DFT results

compound & symmetry & functional & result \\
\hline
NaLiRhCl6 & P-31c & r²SCAN & η of the EFG at Rh 0.00; electric field gradient (EFG) V$_{zz}$ at chlorine nuclei 19.9 ×10²¹ V/m²; η of the EFG at Cl 0.15; Cl NQCC (absolute value) 39.3 MHz; maximum chlorine nuclear quadrupole resonance (NQR) frequency 19.7 MHz \\
La$_{2}$Pt$_{3}$Zn$_{6}$ & P$\bar{6}$2m, no. 189 & r²SCAN & η of the EFG at La 0.00 \\
Sr$_{6}$RhAu$_{2}$ & P2$_{1}$/c, no. 14 & r²SCAN & η of the EFG at Rh 0.97 \\
HfZrAuC & R3m & r²SCAN & η of the EFG at C 0.00 \\
NbPdAuZn & P4mm, no. 99 & r²SCAN & η of the EFG at Nb 0.00; electric field gradient (EFG) V$_{zz}$ at palladium nuclei 2.63 ×10²¹ V/m²; η of the EFG at Pd 0.00 \\
La$_{2}$IrGa$_{8}$ & P4/mmm, no. 123 & r²SCAN & η of the EFG at La 0.00 \\
Nb$_{2}$IrPd$_{2}$ & Immm, no. 71 & r²SCAN & η of the EFG at Nb 0.97; Nb NQCC (absolute value) 11.8 MHz; maximum niobium nuclear quadrupole resonance (NQR) frequency 1.81 MHz; electric field gradient (EFG) V$_{zz}$ at palladium nuclei 4.60 ×10²¹ V/m²; η of the EFG at Pd 0.34 \\
KLiIn2I8 & P-3 & r²SCAN+rVV10 & η of the EFG at In 0.00; In NQCC (absolute value) 6.75 MHz; maximum indium nuclear quadrupole resonance (NQR) frequency 1.12 MHz \\
BiCu3O4 & Pm-3n & r²SCAN+U & η of the EFG at O 0.00; O NQCC (absolute value) 1.69 MHz; maximum oxygen nuclear quadrupole resonance (NQR) frequency 0.506 MHz \\
YAu2Si2 & I4/mmm & r²SCAN & η of the EFG at Si 0.00 \\
NiCo$_{2}$Se$_{4}$ & Fd$\bar{3}$m, no. 227 & r²SCAN & η of the EFG at Se 0.00 \\
LaYRu & I4mm & r²SCAN+rVV10 & η of the EFG at Ru 0.00; Ru NQCC (absolute value) 61.9 MHz; maximum ruthenium nuclear quadrupole resonance (NQR) frequency 18.6 MHz \\
TaPtCu & P$\bar{6}$m2, no. 187 & r²SCAN & η of the EFG at Ta 0.00; electric field gradient (EFG) V$_{zz}$ at copper nuclei 6.54 ×10²¹ V/m²; η of the EFG at Cu 0.00 \\
CaLa$_{2}$C & P$\bar{3}$m1, no. 164 & r²SCAN & η of the EFG at Ca 0.00; η of the EFG at La 0.00 \\
Mo$_{2}$Pd$_{3}$Pt$_{4}$ & C2/m, no. 12 & r²SCAN & η of the EFG at Mo 0.98; Mo NQCC (absolute value) 1.56 MHz; maximum molybdenum nuclear quadrupole resonance (NQR) frequency 0.413 MHz \\
CaScPd$_{2}$As$_{2}$ & P6$_{3}$/mmc, no. 194 & r²SCAN & η of the EFG at As 0.00; As NQCC (absolute value) 18.6 MHz; maximum arsenic nuclear quadrupole resonance (NQR) frequency 9.29 MHz \\